Calculated properties

Calculations on Ce on Zn's site in ilmenite-type ZnSnO3 [R-3] (in the growth that favours it most) with r2SCAN with HSE06 band edges (remark: further charges may be stable) yield a formation energy at the VBM for charge state +2 of -4.69 eV.